| Formula | Symmetry | Functional | Result |
|---|---|---|---|
| Cs$_4$K$_2$Mn$_2$O$_7$ | No. 14 | PBE+U | conventional cell volume (30 atoms) 679.5 Å³ |
| Ni3InSn2 | P6/mmm | r2SCAN | conventional cell volume (Z = 1) 102.0 Å³; volume per atom 17.00 Å³ |
| YAu | No. 63 | r2SCAN+rVV10 | conventional cell volume 187.6 Å³; number of atoms in the cell 8 |
| ordered CaS$_{0.8}$Se$_{0.2}$ | No. 12 | PBEsol | conventional cell volume (20 atoms) 458.0 Å³; volume per atom 22.90 Å³ |